DFT results

Crystal; Symmetry; Functional; Volume after relaxation with a machine-learning interatomic potential instead of DFT [Å^3/atom]; Formation energy from a machine-learning potential on its own relaxed structure without DFT relaxation [eV/atom]; MLIP energy above competing phases (MLIP-relaxed structure, no DFT relaxation) [meV/atom]
TiGe; Pnma; a learned potential, on a structure that the potential relaxed and DFT didn't; 15.88; -0.576; 40
CaPt₂Ga; Cmcm; a learned potential, on a structure that the potential relaxed and DFT didn't; 17.93; -0.752; 163